DFT results

At the r2SCAN+rVV10 level, Sn₄TeSe₇ (space group R3m) shows a volume of the unit cell (hexagonal axes) of 988.6 Å³, a number of formula units Z of 3 and a volume per atom of 27.46 Å³.